Simulation summary

Within r2SCAN+U, Mn2WO5 (space group #14) is found to have a conventional cell volume (Z = 4) of 417.6 Å³. delafossite YbAgO2 was studied in r2SCAN, where its cell volume (hexagonal axes) equals 189.5 Å³, its number of atoms in the cell equals 12 and its volume per atom equals 15.79 Å³. Within vdW-DF2, Ba3MgO4 (space group #221) is found to have a conventional cell volume of 167.0 Å³ and a number of atoms in the cell of 8. BaSc35As25S10 (space group #25) was studied in r2SCAN, where its volume of the conventional unit cell (71 atoms) equals 1435 Å³. BeGa2S4 (space group #82) was studied in HSEsol, where its unit cell volume equals 261.2 Å³ and its number of atoms in the cell equals 14. Within PBEsol, Ca4FeMn2C5 (space group #12) is found to have a unit cell volume of 379.3 Å³ and a number of formula units Z of 2. Within PBE+D3, iseite (Mn2Mo3O8) (remark: D3 may have made this false) is found to have a conventional cell volume (Z = 2) of 294.3 Å³ and a volume per atom of 11.32 Å³. Within MACE-MPA-0 (machine-learned potential), AuAg9InBi (space group #6) is found to have a volume of the conventional unit cell (12 atoms) of 233.5 Å³.